Calculations on osmium ditelluride (OsTe<sub>2</sub>) (space group Pnnm) with r2SCAN shifted to the HSE06 gap yield a long-wavelength index of refraction of 3.85, a high-frequency relative permittivity of 14.8, a n(589 nm) of 4.80, a birefringence in the long-wavelength limit of 0.335, a birefringence at 589 nm of 0.736 and a photon energy at which the direct absorption coefficient reaches 1 μm⁻¹ of 1.81 eV.

With mBEEF, we obtain for ZnCd<sub>3</sub>S<sub>4</sub> (space group P6<sub>3</sub>mc) (remark: doubtful: it includes the strain energy of another functional's geometry) an enthalpy of mixing ΔH<sub>mix</sub> from the P63mc end members CdS and ZnS of 8.156 meV atom⁻¹.

Calculations on Ti10RhSb5 (space group I422) with r²SCAN yield a mean atomic volume of 18 Å³/atom.

With HSE, we obtain for SrOs<sub>2</sub>O<sub>6</sub> (space group P-31m) a calculated energy band gap of 2.4 eV.

With r²SCAN, we obtain for Cs<sub>2</sub>PoF<sub>6</sub> (space group P-3m1) a distance to the convex hull of 0.0 meV atom⁻¹, a cohesion energy of 3.71 eV per atom, a density ρ of 5.26 g/cm^3 and an E<sub>form</sub> (SOC) of -2.638 eV per atom.

With r²SCAN, we obtain for Zr3Cu4Si2 (space group P-62m) a ΔH<sub>f</sub> of -0.6 eV per atom.

With r2SCAN + spin-orbit coupling, we obtain for MgCd<sub>2</sub>WO<sub>6</sub> (space group P2<sub>1</sub>/c) a valence-band spin splitting of 0.00 meV, a valence-band spin-splitting strength α<sub>v</sub> of 0.00 eV Å, a SOC-induced conduction-band spin splitting of 0.00 meV and a spin-splitting strength α in the conduction band of 0.00 eV Å.

With r²SCAN, we obtain for Zr<sub>2</sub>PtAu (space group P2<sub>1</sub>/m) a stiffness matrix element C<sub>44</sub> of 75.2 GPa, a stiffness matrix element C<sub>55</sub> of 36.7 GPa, a stiffness matrix element C<sub>66</sub> of 84.2 GPa, a stiffness matrix element C<sub>15</sub> of 35.8 GPa, a stiffness matrix element C<sub>25</sub> of -4.3 GPa and a stiffness matrix element C<sub>35</sub> of -15.9 GPa.

With r²SCAN, we obtain for Sr3AlV2O9 (space group P-3m1) a T<sub>C</sub> of 268 K, a MFA critical temperature T<sub>c</sub> of 389 K, a θ<sub>CW</sub> of 389 K and a magnon bandwidth of 624 meV.

Calculations on Ta3Ni2 (space group I4/mmm) with r²SCAN yield an average DOS within approximately ±0.4 eV of the Fermi level of 0.732 states/eV per atom.

Calculations on I-42m NiSi3P4(100) on I4/mmm Ba4Sb2O(001) with r2SCAN+rVV10 with HSE06 band edges yield a barrier height for holes going from NiSi<sub>3</sub>P<sub>4</sub> to Ba<sub>4</sub>Sb<sub>2</sub>O of -0.15 eV and a barrier height for electrons going from Ba<sub>4</sub>Sb<sub>2</sub>O to NiSi<sub>3</sub>P<sub>4</sub> of -0.20 eV.

Calculations on the CsRbLa<sub>2</sub>O<sub>4</sub> (11-20) surface (space group P-6m2) (7.4-Å-thick slab) with HSEsol yield a surface electron affinity (EA) of 0.6 eV.

Calculations on NaCaBiTi<sub>3</sub>O<sub>3</sub>F<sub>12</sub> (space group Cc) with r2SCANh yield a low-frequency dielectric constant of 13.

Calculations on TiPd<sub>6</sub>Sb (space group P4/mmm) with r²SCAN yield an ε″ (interband, 0.5 eV) of 25, an ε″ (interband, 0.75 eV) of 36, an ε″ (interband, 1 eV) of 47, an ε″ (interband, 1.25 eV) of 46, an ε″ (interband, 1.5 eV) of 48 and an ε″ (interband, 2 eV) of 33.

With GGA-PBEsol, we obtain for Ag2CuIn4 (space group C2/m) (at 2 GPa) an average DOS within approximately ±0.2 eV of the Fermi level of 0.355 states/eV per atom.

Calculations on Y3Cu2Ag4 (space group C2/m) with r²SCAN yield an ε″ (interband, 0.5 eV) of 87, an ε″ (interband, 0.75 eV) of 57, an ε″ (interband, 1 eV) of 44, an ε″ (interband, 1.25 eV) of 28, an ε″ (interband, 1.5 eV) of 18 and an ε″ (interband, 2 eV) of 9.1.

With r2SCAN+rVV10, we obtain for Ba<sub>3</sub>TeS<sub>2</sub> (space group P-3m1) a nearest-neighbour Ba–S distance of 3.23 Å and a nearest-neighbour Ba–Te distance of 3.44 Å.

Calculations on a Pb atom occupying an In lattice site (6-fold site) in In<sub>2</sub>BiSe<sub>4</sub> (space group Imma) (site fraction 1/8) with OFR2 yield an average DOS within approximately ±0.4 eV of the Fermi level of 0.200 states/eV per atom.

With HISS, we obtain for IrAgSn<sub>4</sub> (space group P4/mmm) a mean atomic volume of 23 Å³/atom.

Calculations on vanadium(III) oxyfluoride (VOF) (space group P2<sub>1</sub>) with r2SCAN+U yield a net magnetization of 0.7 μB per atom.

Calculations on Ga2V2S5 (space group P-3m1) with r²SCAN yield a net magnetization of 0.0 μB per atom.

With r²SCAN, we obtain for PdSi<sub>2</sub>P<sub>3</sub> (space group Imm2) a wavelength of the dip in reflectivity of 650 nm and a dip reflectance of 36 %.

With r²SCAN, we obtain for Ba<sub>3</sub>Ni(CN)<sub>3</sub> (space group P6<sub>3</sub>/m) a shear modulus of 21.3 GPa, a tensile modulus of 55.9 GPa, a Poisson's ratio (μ) of 0.32, a density ρ of 4.29 g/cm^3, a hydrostatic bulk modulus of 50.3 GPa and a universal anisotropic index of 1.3.

With r2SCAN+U, we obtain for Sr<sub>2</sub>Cu<sub>3</sub>O<sub>4</sub>I<sub>2</sub> (space group I4/mmm) a copper 3d occupation number per atom of 9.2, a Cu 3d-band center vs. VBM (occupied states) of -4.07 eV, an oxygen 2p occupation number per atom of 5.2, an O 2p-band center vs. VBM (occupied states) of -3.11 eV, an iodine 5p occupation number per atom of 5.7 and an I 5p-band center vs. VBM (occupied states) of -1.97 eV.